Simulation summary

Q: What does HSE06 give for Cu2NbZr (space group No. 99)?
A: The elastic stiffness coefficient c13 is 123.3 GPa, the elastic stiffness coefficient c33 is 201.3 GPa, the elastic stiffness coefficient c44 is 74.43 GPa, the νH is 0.333, the polycrystalline longitudinal elastic wave velocity vl is 5.230 km s⁻¹ and the isotropic aggregate VS is 2.616 km s⁻¹.

Task: estimate the r2SCAN result for AlN (space group No. 136) ([110] axis strained uniaxially by -1.5%).
Answer: E_strained − E_unstrained 2.524 meV atom⁻¹ and stress along the uniaxial loading direction (positive for tension) -4.743 GPa

Q: What does r2SCAN give for FO3ScTe (space group No. 52) (remark: without LO-TO splitting)?
A: The highest phonon wavenumber at q = 0 (without LO–TO splitting) is 829 cm⁻¹.

As measured, InO4Ta (P2/c) has a bulk modulus of 179 GPa (wolframite).
Q: What does rev-vdW-DF2 give for wolframite-type InO4Ta?
A: The bulk modulus B0 is 175 GPa.

Task: estimate the r2SCAN+rVV10 result for F6H8N2Si (space group No. 186).
Answer: per-atom electron population of the occupied F(2p) states 5.7 and barycentre of the filled part of the F 2p band referenced to the valence band edge Ev -1.64 eV

Q: What does r2SCAN give for CsF6OsRb (space group No. 149)?
A: The principal EFG component Vzz at the Cs site is 1.17 ×10²¹ V/m², the (Vxx − Vyy)/Vzz at the Cs site is 0.21, the Cs quadrupolar coupling constant CQ (absolute value) is 0.097 MHz, the highest zero-field quadrupole resonance frequency of the Cs nuclei is 0.021 MHz, the principal EFG component Vzz at the Rb site is 6.12 ×10²¹ V/m² and the (Vxx − Vyy)/Vzz at the Rb site is 0.04.

Q: What does r2SCAN give for Sc5Ga6Al (space group Immm)?
A: The D(EF) is 0.47 per eV per atom.

Task: estimate the r2SCAN result for B2 CaCd.
Answer: crystal density 4.55 g/cm3, E_hull (compound itself excluded from the hull) -41 meV atom⁻¹, cohesion energy 1.95 eV per atom and Fermi-level density of states 0.59 per eV per atom

Task: estimate the SevenNet-0 (machine-learned potential) result for PtSiTa (space group No. 62).
Answer: formation energy from the elements -0.76 eV per atom

Task: estimate the r2SCAN result for La4O19Os6 (space group No. 197).
Answer: shear modulus G 66 GPa and Young's modulus E 171 GPa

Task: estimate the r2SCAN result for GeIr2SiZr (space group No. 107) ([001] axis strained uniaxially by -3%).
Answer: electronic density of states near the Fermi level (within about 0.4 eV) 0.344 states/eV per atom, E_strained − E_unstrained 13.58 meV atom⁻¹ and stress along the uniaxial loading direction (positive for tension) -9.066 GPa

Q: What does r2SCAN give for Y3Ir2Zn9 (space group Immm)?
A: The shear modulus G is 40.5 GPa, the Young's modulus E is 107 GPa, the transverse contraction ratio is 0.32, the crystal density is 8.55 g/cm3, the bulk modulus (K) is 100 GPa and the universal anisotropy is 0.97.